NaCrSe2 (space group R-3m) by PBEsol+U => cell volume V (hexagonal axes, Z = 3) 249.1 Å³
LiNiMnO4 (space group Imma) by r2SCAN+U => cell volume V (Z = 4) 266.6 Å³